{"compound": "NiCo₇Ti₄", "space_group": "P2/m", "method": "OFR2", "volume of the conventional unit cell [Å³]": 141.0, "number of atoms in the cell": 12, "volume per atom [Å³]": 11.75}
{"compound": "GaSbSe", "space_group": "Pnma", "method": "r2SCAN+rVV10", "volume of the conventional unit cell (Z = 4) [Å³]": 318.6}
{"compound": "AlInScN₃", "space_group": "P3m1", "method": "LDA", "volume of the conventional unit cell [Å³]": 62.78, "number of formula units Z": 1}
{"compound": "Zr₃Sc₃Li₇S₁₃", "space_group": "P3m1", "method": "r²SCAN", "volume of the conventional unit cell [Å³]": 475.3, "number of formula units Z": 1, "volume per atom [Å³]": 18.28}
{"compound": "AuCaAs", "space_group": "P6₃mc", "method": "rSCAN", "volume of the conventional unit cell (Z = 2) [Å³]": 135.2, "volume per atom [Å³]": 22.53}
{"compound": "Al₂Pd₃NiMg₂", "space_group": "I4mm", "method": "PET-OMat-S (machine-learned potential)", "volume of the conventional unit cell (16 atoms) [Å³]": 237.9, "volume per atom [Å³]": 14.87}
{"compound": "Rb2Cu3CrF12", "space_group": "C2/m", "method": "r2SCAN+U", "volume of the conventional unit cell (36 atoms) [Å³]": 546.1}
{"compound": "zinc-blende copper iodide", "method": "r2SCAN+D3(BJ)", "volume of the conventional unit cell (Z = 4) [Å³]": 213.4}
{"compound": "YRu2GeSi", "space_group": "I4mm", "method": "PBEsol", "volume of the conventional unit cell [Å³]": 167.6, "number of atoms in the cell": 10}
{"compound": "Rh₃CaSi₂", "space_group": "P6/mmm", "method": "PET-MAD-S 1.6 (machine-learned potential)", "volume of the conventional unit cell (Z = 1) [Å³]": 96.46}
{"compound": "BeHg₃S₄", "space_group": "Amm2", "method": "r²SCAN", "volume of the conventional unit cell [Å³]": 364.4, "number of formula units Z": 2}
{"compound": "In2Ga2SSe3", "space_group": "Cm", "method": "HSE06+D3", "volume of the conventional unit cell [Å³]": 426.6, "number of formula units Z": 2}
{"compound": "orthorhombic lanthanum indate", "method": "PET-MAD-S 1.6 (machine-learned potential)", "volume of the conventional unit cell [Å³]": 280.8, "number of atoms in the cell": 20, "volume per atom [Å³]": 14.04}
{"compound": "RhPt₂Te₆", "space_group": "P3̄1m", "method": "r2SCAN+rVV10", "volume of the conventional unit cell (Z = 1) [Å³]": 221.5}
{"compound": "CuSrP", "space_group": "P6̄m2", "method": "MS-PBEl", "volume of the conventional unit cell (Z = 1) [Å³]": 63.49}
{"compound": "Sn2SiGe2", "space_group": "R3m", "method": "PBEsol", "volume of the conventional unit cell (hexagonal axes, 30 atoms) [Å³]": 801.6}
{"compound": "IrCdRbCl₆", "space_group": "P312", "method": "MACE-MPA-0+D3(BJ) (machine-learned potential)", "volume of the conventional unit cell (Z = 1) [Å³]": 265.8, "volume per atom [Å³]": 29.53}
{"compound": "TeAsCl", "space_group": "P6₃mc", "method": "LDA", "volume of the conventional unit cell (6 atoms) [Å³]": 152.0}
{"compound": "Ta₂AsP", "space_group": "P6̄m2", "method": "PET-OMat-S (machine-learned potential)", "volume of the conventional unit cell [Å³]": 66.85, "number of formula units Z": 1}
{"compound": "HfFeIrAl", "space_group": "F-43m", "method": "LDA", "volume of the conventional unit cell [Å³]": 224.1, "number of formula units Z": 4, "volume per atom [Å³]": 14.01}
{"compound": "Sn₂Cd₂HgTe₅", "space_group": "Imm2", "method": "HSE06", "volume of the conventional unit cell (Z = 2) [Å³]": 590.5}
{"compound": "CdMgTe₂", "space_group": "P3m1", "method": "vdW-DF", "volume of the conventional unit cell [Å³]": 145.8, "number of atoms in the cell": 4}
{"compound": "ScNaTe₂", "space_group": "P6₃/mmc", "method": "HSE06", "volume of the conventional unit cell [Å³]": 234.9, "number of atoms in the cell": 8}
{"compound": "ZrSiH3", "space_group": "Cmcm", "method": "PET-OMat-S (machine-learned potential)", "volume of the conventional unit cell [Å³]": 193.9, "number of atoms in the cell": 20}
{"compound": "Cu₃BaAs₂", "space_group": "C2/m", "method": "r²SCAN", "volume of the conventional unit cell [Å³]": 465.6, "number of atoms in the cell": 24}
{"compound": "GaIn₅Mg₄", "space_group": "P4/mmm", "method": "PBEsol", "volume of the conventional unit cell [Å³]": 222.9, "number of formula units Z": 1, "volume per atom [Å³]": 22.29}
{"compound": "Zn₂PdTi", "space_group": "F4̄3m", "method": "LAK", "volume of the conventional unit cell [Å³]": 243.6, "number of atoms in the cell": 16}
{"compound": "AuCu₂Y₄Sb₈", "space_group": "P4̄m2", "method": "r2SCAN+rVV10", "volume of the conventional unit cell (15 atoms) [Å³]": 363.3}
{"compound": "TaCuAg₂Te₄", "space_group": "P4̄2m", "method": "r2SCAN+rVV10", "volume of the conventional unit cell (8 atoms) [Å³]": 238.4, "volume per atom [Å³]": 29.80}
{"compound": "Hg₃STe₂", "space_group": "Imm2", "method": "WC", "volume of the conventional unit cell (12 atoms) [Å³]": 378.4}
{"compound": "HfS₂ (hafnium disulphide)", "space_group": "P6₃mc", "method": "LDA", "volume of the conventional unit cell (Z = 2) [Å³]": 125.2}
{"compound": "double perovskite Ba₂LiIO₆", "method": "r²SCAN", "volume of the conventional unit cell (40 atoms) [Å³]": 551.2, "volume per atom [Å³]": 13.78}